First-principles data

- Ta2S5 (C2/m), sheet, 2 layers: PBE+D3(BJ) cleavage energy 0.46 J/m2